Computed values

Formula & Symmetry & Method & Result \\
\hline
Y$_3$Au$_2$Zn$_3$ & Cmcm & r²SCAN & interband part of Im ε(ω) at a photon energy of 3 eV 6.9; interband part of Im ε(ω) at a photon energy of 5 eV 7.1 \\
MgAl$_7$ & Fm$\bar{3}$m & r²SCAN & interband part of Im ε(ω) at a photon energy of 3 eV 7.5; interband part of Im ε(ω) at a photon energy of 5 eV 1.4 \\
LaZnIn3 & I-4m2 & r²SCAN & interband part of Im ε(ω) at a photon energy of 0.5 eV 59; interband part of Im ε(ω) at a photon energy of 0.75 eV 45; interband part of Im ε(ω) at a photon energy of 1 eV 49; interband part of Im ε(ω) at a photon energy of 1.25 eV 34; interband part of Im ε(ω) at a photon energy of 1.5 eV 28; interband part of Im ε(ω) at a photon energy of 2 eV 29 \\
Co$_2$Pd & P$\bar{3}$m1 & r²SCAN & interband part of Im ε(ω) at a photon energy of 3 eV 11; interband part of Im ε(ω) at a photon energy of 5 eV 4.6 \\
Ta$_3$Rh$_2$Pt$_3$ & Immm & r²SCAN & interband part of Im ε(ω) at a photon energy of 0.5 eV 90; interband part of Im ε(ω) at a photon energy of 0.75 eV 66; interband part of Im ε(ω) at a photon energy of 1 eV 31; interband part of Im ε(ω) at a photon energy of 1.25 eV 27; interband part of Im ε(ω) at a photon energy of 1.5 eV 26; interband part of Im ε(ω) at a photon energy of 2 eV 33 \\
ordered Ta$_{0.8}$Nb$_{0.2}$Ru & P4/mmm & r²SCAN & interband part of Im ε(ω) at a photon energy of 3 eV 28; interband part of Im ε(ω) at a photon energy of 5 eV 16 \\
ZrNiPdSn & F$\bar{4}$3m & r²SCAN & interband part of Im ε(ω) at a photon energy of 0.5 eV 22; interband part of Im ε(ω) at a photon energy of 0.75 eV 21; interband part of Im ε(ω) at a photon energy of 1 eV 25; interband part of Im ε(ω) at a photon energy of 1.25 eV 20; interband part of Im ε(ω) at a photon energy of 1.5 eV 16; interband part of Im ε(ω) at a photon energy of 2 eV 16 \\
Fe$_4$CoGa$_2$ & R$\bar{3}$m & r²SCAN & interband part of Im ε(ω) at a photon energy of 3 eV 11; interband part of Im ε(ω) at a photon energy of 5 eV 7.0 \\